Simulation summary

According to r²SCAN, BaRhPtIn2 intermetallic (P4/nmm, no. 129) has an E_hull of 27 meV/atom, a cohesive energy (E_coh) of 4.27 eV atom⁻¹, a D(EF) of 0.45 per eV per atom, a γ_band of 5.30 mJ/(mol K²), a crystallographic density Dx of 9.21 g/cc and a SOC-corrected formation energy of -0.660 eV atom⁻¹.

According to r2SCAN+U, the strontium lanthanum molybdenum oxide SrLaMo2O8 (I-4, no. 82) has a constant-volume heat capacity (Cv, 50 K) of 49 J/(mol K), a constant-volume heat capacity (Cv, 100 K) of 118 J/(mol K), a constant-volume heat capacity (Cv, 200 K) of 194 J/(mol K), a constant-volume heat capacity (Cv, 298 K) of 232 J/(mol K), a constant-volume heat capacity (Cv, 600 K) of 276 J/(mol K) and a constant-volume heat capacity (Cv, 1000 K) of 290 J/(mol K).

According to r²SCAN, V4Nb2Si3C3 (C2/c, no. 15) has an E_hull of 57 meV/atom, a cohesive energy (E_coh) of 6.29 eV atom⁻¹, a D(EF) of 0.57 per eV per atom, a γ_band of 16.1 mJ/(mol K²) and a crystallographic density Dx of 5.89 g/cc.

According to r²SCAN, YMg2Al intermetallic (F-43m, no. 216) has an E_hull of 92 meV/atom, a cohesive energy (E_coh) of 2.96 eV atom⁻¹, a D(EF) of 0.25 per eV per atom, a γ_band of 2.36 mJ/(mol K²) and a crystallographic density Dx of 3.06 g/cc.

According to r²SCAN, the yttrium hafnium oxide Y2HfO5 (Cmcm, no. 63) has an entropy of lattice vibrations at 50 K of 9.6 J/(mol K), an entropy of lattice vibrations at 100 K of 40.0 J/(mol K), an entropy of lattice vibrations at 200 K of 106.4 J/(mol K), an entropy of lattice vibrations at 298 K of 164.0 J/(mol K), an entropy of lattice vibrations at 600 K of 285.6 J/(mol K) and an entropy of lattice vibrations at 1000 K of 383.2 J/(mol K).

According to PBEsol+DMFT, the strontium iron boride SrFeB (P4/nmm, no. 129) has an electronic specific heat coefficient Cel/T of 17.760 mJ/(mol K²).

At the PBEsol+DMFT level, TaNbC2 (P-6m2) shows an electronic specific heat coefficient Cel/T of 4.716 mJ/(mol K²).

According to r²SCAN, KInS2 (R3m) has a wavenumber of the lowest-lying optical phonon at the Brillouin zone centre (negative if imaginary) of 95.02 cm^-1, an average linear CTE at room temperature of 15.76 10⁻⁶/K, a CTE perpendicular to c at room temperature of 13.79 10⁻⁶/K, a CTE ∥ c at room temperature of 19.70 10⁻⁶/K, a thermodynamic Grüneisen parameter γth at room temperature of 1.450 and a constant-pressure heat capacity (Cp) at room temperature of 95.52 J/(mol K).

At the r²SCAN level, CoIrPt6 (I4/mmm) shows an E_hull of 25 meV/atom, a cohesive energy (E_coh) of 5.80 eV atom⁻¹, a D(EF) of 0.74 per eV per atom, a γ_band of 13.84 mJ/(mol K²), a crystallographic density Dx of 20.05 g/cc and a SOC-corrected formation energy of -0.041 eV atom⁻¹.

According to PBEsol+DMFT, La2RhNiB2N2 (P-4m2) has an electronic specific heat coefficient Cel/T of 6.160 mJ/(mol K²).

According to r²SCAN, the rhodium bismuth telluride Rh3BiTe (Pmc2_1, no. 26) has an E_hull of 97 meV/atom, a cohesive energy (E_coh) of 4.33 eV atom⁻¹, a D(EF) of 0.62 per eV per atom, a γ_band of 7.30 mJ/(mol K²), a crystallographic density Dx of 10.64 g/cc and a SOC-corrected formation energy of -0.112 eV atom⁻¹.

According to r²SCAN, the cobalt tin sulfide CoSnS (P2_1/c, no. 14) has an entropy of lattice vibrations at 50 K of 5.1 J/(mol K), an entropy of lattice vibrations at 100 K of 21.6 J/(mol K), an entropy of lattice vibrations at 200 K of 54.9 J/(mol K), an entropy of lattice vibrations at 298 K of 80.4 J/(mol K), an entropy of lattice vibrations at 600 K of 129.6 J/(mol K) and an entropy of lattice vibrations at 1000 K of 167.1 J/(mol K).

At the r²SCAN level, MgPtAl5 intermetallic (P4/mmm, no. 123) shows an E_hull of 68 meV/atom, a cohesive energy (E_coh) of 4.00 eV atom⁻¹, a D(EF) of 0.30 per eV per atom, a γ_band of 4.97 mJ/(mol K²), a crystallographic density Dx of 4.87 g/cc and a SOC-corrected formation energy of -0.376 eV atom⁻¹.

At the r²SCAN level, Ca2AuSn3 (Fmmm) shows an E_hull of 115 meV/atom, a cohesive energy (E_coh) of 3.46 eV atom⁻¹, a D(EF) of 0.31 per eV per atom, a γ_band of 4.44 mJ/(mol K²), a crystallographic density Dx of 6.26 g/cc and a SOC-corrected formation energy of -0.568 eV atom⁻¹.

At the r²SCAN level, NiPd3Zn12 (P4/mmm) shows an E_hull of 28 meV/atom, a cohesive energy (E_coh) of 2.47 eV atom⁻¹, a D(EF) of 0.29 per eV per atom, a γ_band of 11.0 mJ/(mol K²) and a crystallographic density Dx of 8.91 g/cc.

Experimentally, TiN (Fm-3m) has a linear thermal expansion coefficient of 9.4 10⁻⁶/K (mean), a heat capacity of 37.1 J/(mol K) (298.15 K) and a standard entropy of 7.24 cal/(mol K) (298 K, nonstoichiometric compound). At the LDA level, TiN (F-43m) shows an average linear CTE at room temperature of 2.930 10⁻⁶/K, a thermodynamic Grüneisen parameter γth at room temperature of 0.756, a constant-pressure heat capacity (Cp) at room temperature of 36.88 J/(mol K) and a standard entropy at 298.15 K of 32.24 J/(mol K).

According to PBEsol+DMFT, Ta3NbFe4Co4Ga4 (P-43m) (at 4 GPa) has an electronic specific heat coefficient Cel/T of 90.30 mJ/(mol K²).

According to r2SCAN+rVV10, a-SiO2-B2O3-Na2O-CaO-MgO (molar ratio 65:5:17.6:7.5:4.9) (remark: a learned potential made the glass) has a vibrational entropy at room temperature of 2.06 k_B per atom and a zero-point energy of 92.2 meV/atom.

According to PBEsol+DMFT, Y4RuIr2 intermetallic (R-3m, no. 166) has an electronic specific heat coefficient Cel/T of 8.407 mJ/(mol K²).

According to r2SCAN+rVV10, Au2Ba6HI3 (C2/m, no. 12) has an E_hull of 44 meV/atom, a cohesive energy (E_coh) of 3.44 eV atom⁻¹, a D(EF) of 0.11 per eV per atom, a γ_band of 3.0 mJ/(mol K²), a crystallographic density Dx of 5.71 g/cc and a SOC-corrected formation energy of -1.128 eV atom⁻¹.

According to PBEsol+DMFT, Mg3Co2Ga (P4/mmm) has an electronic specific heat coefficient Cel/T of 21.816 mJ/(mol K²).

At the r2SCAN+rVV10 level, the palladium platinum indium telluride Pd3PtIn2Te6 (P-3m1, no. 164) shows an E_hull of 17 meV/atom, a cohesive energy (E_coh) of 3.74 eV atom⁻¹, a D(EF) of 0.32 per eV per atom, a γ_band of 9.1 mJ/(mol K²), a crystallographic density Dx of 8.45 g/cc and a SOC-corrected formation energy of -0.408 eV atom⁻¹.

At the r2SCAN+rVV10 level, BaCaRh2Ge2 (P4mm) shows an E_hull of 24 meV/atom, a cohesive energy (E_coh) of 4.80 eV atom⁻¹, a D(EF) of 0.52 per eV per atom, a γ_band of 7.38 mJ/(mol K²) and a crystallographic density Dx of 6.12 g/cc.

According to PBEsol+DMFT, the hafnium titanium aluminum boride HfTi2AlB (P4/mmm, no. 123) has an electronic specific heat coefficient Cel/T of 7.945 mJ/(mol K²).

According to r2SCAN, harmonic, the neodymium scandium hafnium nitride NdSc7Hf8N16 (R-3m, no. 166) (element: Nd) has an ω_upper/ω_lower of the lowest phonon gap (r2SCAN, 1 if none) of 1.22, a zero-point energy (r2SCAN) of 64.0 meV/atom, a r2SCAN phonon entropy Sph(298 K) of 605 J/(mol K), a Nd phonon band center from r2SCAN of 181 cm^-1, a r²SCAN average force constant of neodymium of 318 N/m and an RMS displacement of Nd along one axis at 0 K (r2SCAN) of 0.0268 Å.

According to r²SCAN, ScHfAu intermetallic (C2/m, no. 12) has an E_hull of 100 meV/atom, a cohesive energy (E_coh) of 5.09 eV atom⁻¹, a D(EF) of 0.74 per eV per atom, a γ_band of 5.22 mJ/(mol K²), a crystallographic density Dx of 11.27 g/cc and a SOC-corrected formation energy of -0.513 eV atom⁻¹.

According to PBEsol+DMFT, a (100) slab of RuCo2CuAl4 intermetallic (I4/mmm, no. 139) (slab thickness = 3.9 Å) has an electronic specific heat coefficient Cel/T of 70.176 mJ/(mol K²).

Measurements on Cu3P (P63cm) find a density of 7.15 g/cm³. At the r²SCAN level, Cu3P (P63cm) shows an E_hull of 50 meV/atom, a cohesive energy (E_coh) of 3.81 eV atom⁻¹, a D(EF) of 0.07 per eV per atom, a γ_band of 0.72 mJ/(mol K²) and a crystallographic density Dx of 7.49 g/cc.

At the r²SCAN level, CaLa2S2F4 (I4/mmm) shows an entropy of lattice vibrations at 50 K of 15.3 J/(mol K), an entropy of lattice vibrations at 100 K of 65.7 J/(mol K), an entropy of lattice vibrations at 200 K of 170.1 J/(mol K), an entropy of lattice vibrations at 298 K of 247.5 J/(mol K), an entropy of lattice vibrations at 600 K of 396.9 J/(mol K) and an entropy of lattice vibrations at 1000 K of 509.4 J/(mol K).

At the r²SCAN level, the strontium silver oxide SrAg3O4 (Pm-3n, no. 223) shows an E_hull of 0.0 meV/atom, a cohesive energy (E_coh) of 3.70 eV atom⁻¹, a D(EF) of 0.36 per eV per atom, a γ_band of 6.80 mJ/(mol K²) and a crystallographic density Dx of 7.09 g/cc.

At the r²SCAN level, Ca5Pd4Ag intermetallic (P4/mmm, no. 123) shows an E_hull of 20 meV/atom, a cohesive energy (E_coh) of 3.56 eV atom⁻¹, a D(EF) of 0.31 per eV per atom, a γ_band of 7.4 mJ/(mol K²) and a crystallographic density Dx of 5.49 g/cc.

At the r²SCAN level, Co2Ir3 intermetallic (R-3m, no. 166) shows an E_hull of 39 meV/atom, a cohesive energy (E_coh) of 6.13 eV atom⁻¹, a D(EF) of 0.99 per eV per atom, a γ_band of 11.70 mJ/(mol K²), a crystallographic density Dx of 17.63 g/cc and a SOC-corrected formation energy of 0.032 eV atom⁻¹.